Computed values

compound, symmetry, theory, remark, result
tetragonal CdAs2, I4122, r2SCAN + spin-orbit coupling, "The undoped crystal's own electrons and holes change the coefficient by 10 μV/K or more up to 10¹⁸ per cm³ at 600 K and up to 10¹⁹ at 900 K, and the second set's often at heavier doping and lower temperature too. Those values, of which some even have their sign reversed, hang on the gap, and on giving electrons and holes the same relaxation time. r2SCAN usually makes a gap too narrow. HSE06 gives these bands a gap of 0.93 eV", thermoelectric power of the undoped crystal at 300 K -453 uV/K; thermoelectric power of the undoped crystal at 600 K -297 uV/K; thermoelectric power of the undoped crystal at 900 K -226 uV/K
orthorhombic BaSrZnP2, Cmc21, HSE06 + spin-orbit coupling, -, thermoelectric power of the undoped crystal at 600 K -329 uV/K; thermoelectric power of the undoped crystal at 900 K -237 uV/K
tetragonal WSi2, I4/mmm, r2SCAN + spin-orbit coupling, "The undoped crystal's own electrons and holes change the coefficient by 10 μV/K or more up to 10²⁰ per cm³ at 300 K, up to 10²¹ at 600 K and up to 10²¹ at 900 K, and the second set's often at heavier doping and lower temperature too. Those values, of which some even have their sign reversed, hang on the overlap, and on giving electrons and holes the same relaxation time. HSE06 gives these bands no gap", Seebeck coefficient Sa of the undoped material at 300 K 4 uV/K; Seebeck coefficient Sa of the undoped material at 600 K 9 uV/K; Seebeck coefficient Sa of the undoped material at 900 K 15 uV/K; thermoelectric power of the undoped crystal parallel to the c axis at 300 K -8 uV/K; thermoelectric power of the undoped crystal parallel to the c axis at 600 K -17 uV/K; thermoelectric power of the undoped crystal parallel to the c axis at 900 K -25 uV/K
WCoB, Pnma, r2SCAN + spin-orbit coupling, "The undoped crystal's own electrons and holes change the coefficient by 10 μV/K or more up to 10²¹ per cm³ at 300 K, up to 10²¹ at 600 K and up to 10²¹ at 900 K, and the second set's often at heavier doping and lower temperature too. Those values, of which some even have their sign reversed, hang on the overlap, and on giving electrons and holes the same relaxation time. r2SCAN can close a real gap. HSE06 gives these bands no gap", thermoelectric power of the undoped crystal at 300 K -5 uV/K; thermoelectric power of the undoped crystal at 600 K -10 uV/K; thermoelectric power of the undoped crystal at 900 K -11 uV/K
trigonal In2SeS2, P-3m1, r2SCAN + spin-orbit coupling, "The undoped crystal's own electrons and holes change the coefficient by 10 μV/K or more up to 10¹⁸ per cm³ at 600 K and up to 10²⁰ at 900 K, and the second set's often at heavier doping and lower temperature too. Those values, of which some even have their sign reversed, hang on the gap, and on giving electrons and holes the same relaxation time. r2SCAN usually makes a gap too narrow. HSE06 gives these bands a gap of 1.02 eV", Seebeck coefficient Sa of the undoped material at 600 K -475 uV/K; Seebeck coefficient Sa of the undoped material at 900 K -324 uV/K; thermoelectric power of the undoped crystal parallel to the c axis at 600 K -18 uV/K; thermoelectric power of the undoped crystal parallel to the c axis at 900 K -20 uV/K
monoclinic Sr2Bi2O2Te3, C2/m, r2SCAN + spin-orbit coupling, "The undoped crystal's own electrons and holes change the coefficient by 10 μV/K or more up to 10¹⁹ per cm³ at 900 K, and the second set's often at heavier doping and lower temperature too. Those values hang on the gap, and on giving electrons and holes the same relaxation time. r2SCAN usually makes a gap too narrow. HSE06 gives these bands a gap of 0.84 eV", "intrinsic S at T = 600 K along the principal axis with the second-largest σ 424 uV/K; intrinsic S at T = 900 K along the principal axis with the second-largest σ 299 uV/K; Seebeck coefficient α without doping (third most conductive axis, T = 600 K) 595 uV/K"
tetragonal LaAlGe, I41md, r2SCAN + spin-orbit coupling, "The undoped crystal's own electrons and holes change the coefficient by 10 μV/K or more up to 10²⁰ per cm³ at 300 K, up to 10²¹ at 600 K and up to 10²¹ at 900 K, and the second set's often at heavier doping and lower temperature too. Those values, of which some even have their sign reversed, hang on the overlap, and on giving electrons and holes the same relaxation time. r2SCAN can close a real gap. HSE06 gives these bands no gap", Seebeck coefficient Sa of the undoped material at 300 K -14 uV/K; Seebeck coefficient Sa of the undoped material at 600 K -3 uV/K; Seebeck coefficient Sa of the undoped material at 900 K -3 uV/K; thermoelectric power of the undoped crystal parallel to the c axis at 300 K 14 uV/K; thermoelectric power of the undoped crystal parallel to the c axis at 600 K 14 uV/K; thermoelectric power of the undoped crystal parallel to the c axis at 900 K -1 uV/K
orthorhombic SrYCuTeS2, Cmcm, HSE06 + spin-orbit coupling, -, thermoelectric power of the undoped crystal at 900 K 109 uV/K
AgNbO3, Cmcm, r2SCAN + spin-orbit coupling, "The undoped crystal's own electrons and holes change the coefficient by 10 μV/K or more up to 10¹⁸ per cm³ at 900 K, and the second set's often at heavier doping and lower temperature too. Those values hang on the gap, and on giving electrons and holes the same relaxation time. r2SCAN usually makes a gap too narrow. HSE06 gives these bands a gap of 2.36 eV", thermoelectric power of the undoped crystal at 900 K -764 uV/K
hP12-WB2, P63/mmc, r2SCAN + spin-orbit coupling, "The undoped crystal's own electrons and holes change the coefficient by 10 μV/K or more up to 10²¹ per cm³ at 300 K, up to 10²¹ at 600 K and up to 10²¹ at 900 K, and the second set's often at heavier doping and lower temperature too. Those values, of which some even have their sign reversed, hang on the overlap, and on giving electrons and holes the same relaxation time. r2SCAN can close a real gap", thermoelectric power of the undoped crystal at 600 K -5 uV/K; thermoelectric power of the undoped crystal at 900 K -7 uV/K
orthorhombic CuPtAsS2, Cmc21, HSE06 + spin-orbit coupling, -, thermoelectric power of the undoped crystal at 300 K -130 uV/K; thermoelectric power of the undoped crystal at 600 K -58 uV/K; thermoelectric power of the undoped crystal at 900 K -34 uV/K
Ag2HgSnTe2S2, C2, r2SCAN + spin-orbit coupling, "The undoped crystal's own electrons and holes change the coefficient by 10 μV/K or more up to 10¹⁸ per cm³ at 300 K, up to 10¹⁹ at 600 K and up to 10²⁰ at 900 K, and the second set's often at heavier doping and lower temperature too. Those values, of which some even have their sign reversed, hang on the gap, and on giving electrons and holes the same relaxation time. r2SCAN usually makes a gap too narrow. HSE06 gives these bands a gap of 0.58 eV", thermoelectric power of the undoped crystal at 300 K -223 uV/K; thermoelectric power of the undoped crystal at 600 K -128 uV/K; thermoelectric power of the undoped crystal at 900 K -103 uV/K